{"formula": "Ca3IrAl3Si2", "sg": "P-62m", "xc": "r²SCAN", "interband ε2 averaged over 800–2500 nm": 15}
{"formula": "monoclinic SrCuZn11", "sg": "C2/m", "xc": "r²SCAN", "ε1 at 633 nm": -18, "Im(ε) at 633 nm": 27}
{"formula": "orthorhombic NbMoAl", "sg": "Imma", "xc": "r²SCAN", "volume per atom [Å3/atom]": 16.4}
{"formula": "rhombohedral NaGaO2", "sg": "R-3m", "case": "at 300 K", "xc": "r²SCAN", "frequency at 50% cumulative lattice thermal conductivity [1/cm]": 120, "frequency at 90% cumulative lattice thermal conductivity [1/cm]": 260}
{"formula": "orthorhombic K4SnSe4", "sg": "Pnma", "xc": "r²SCAN+rVV10", "formation energy per atom [eV per atom]": -1.21}
{"formula": "Hf2ZrNiRh2Al3", "sg": "Amm2", "xc": "r²SCAN", "absolute value of the nuclear quadrupole coupling constant of zirconium [MHz]": 20.7, "highest zero-field quadrupole resonance frequency of the Zr nuclei [MHz]": 6.00, "Ni-site Vzz [×10²¹ V/m²]": 2.88, "asymmetry parameter of the electric field gradient at Ni": 0.19, "absolute value of the nuclear quadrupole coupling constant of nickel [MHz]": 11.3, "highest zero-field quadrupole resonance frequency of the Ni nuclei [MHz]": 5.67}
{"formula": "orthorhombic BaSiO3 (001) grown on cubic CaF2 (110)", "xc": "r²SCAN+rVV10", "interface separation energy [J m⁻²]": 0.998, "minimum distance across the interface d_min [Å]": 2.23, "interface dipole (ID) [eV]": 0.253}
{"formula": "orthorhombic Sc7Al3", "sg": "Immm", "xc": "r²SCAN", "free-carrier plasma frequency [eV]": 2.13, "root mean square (RMS) electron velocity on the Fermi surface [×10⁵ m/s]": 2.11, "ρ0 × λ [×10⁻¹⁶ Ω m²]": 26.1, "ωp,min [eV]": 1.78, "ωp,max [eV]": 2.40, "ρλ product along the best axis [×10⁻¹⁶ Ω m²]": 21.7}
{"formula": "zinc-blende AlAs", "sg": "F-43m", "case": "holes", "xc": "HSE06+SOC", "Seebeck coefficient S at T = 900 K and doping concentration 1e+18 cm⁻³ [μV/K]": 677, "Seebeck coefficient S at T = 900 K and doping concentration 1e+19 cm⁻³ [μV/K]": 480, "Seebeck coefficient S at T = 900 K and doping concentration 1e+20 cm⁻³ [μV/K]": 288, "Seebeck coefficient S at T = 900 K and doping concentration 1e+21 cm⁻³ [μV/K]": 133}
{"formula": "MgF2", "sg": "Pbcn", "case": "electrons", "xc": "HSE06+SOC", "Seebeck coefficient S at T = 600 K and doping concentration 1e+18 cm⁻³ [μV/K]": -501, "Seebeck coefficient S at T = 600 K and doping concentration 1e+19 cm⁻³ [μV/K]": -305, "Seebeck coefficient S at T = 600 K and doping concentration 1e+20 cm⁻³ [μV/K]": -129}
{"formula": "tetragonal Hf2ZrFe3", "sg": "P4/mmm", "xc": "r²SCAN", "Hf 5d partial density of states at the Fermi level per eV per Hf atom": 0.20, "Zr 4d partial density of states at the Fermi level per eV per Zr atom": 0.22, "Fe 3d partial density of states at the Fermi level per eV per Fe atom": 0.30}
{"formula": "BaFe2PAs", "sg": "I4mm", "case": "-1.5% uniaxial strain along [100]", "xc": "GGA-PBEsol", "volume per atom [Å3/atom]": 17.9}
{"formula": "B2O3-II", "case": "hydrogen in an interstitial position, in the growth that favours it most", "xc": "r²SCAN with HSE06 band edges", "formation energy with the Fermi level at midgap [eV]": 2.80}
{"formula": "tetragonal AcZn2PN4", "sg": "I-42m", "xc": "r²SCAN", "Zn-site Vzz [×10²¹ V/m²]": 8.13, "asymmetry parameter of the electric field gradient at Zn": 0.00, "absolute value of the nuclear quadrupole coupling constant of zinc [MHz]": 24.0, "highest zero-field quadrupole resonance frequency of the Zn nuclei [MHz]": 7.19, "Ac-site Vzz [×10²¹ V/m²]": 14.2, "asymmetry parameter of the electric field gradient at Ac": 0.00}
{"formula": "cubic K3TaPo4", "sg": "I-43m", "xc": "r²SCAN+rVV10", "formation energy per atom [eV per atom]": -0.68}
{"formula": "tetragonal YCuOSe", "sg": "P4/nmm", "case": "at 7.5 GPa", "xc": "N12", "static relative permittivity": 16.2}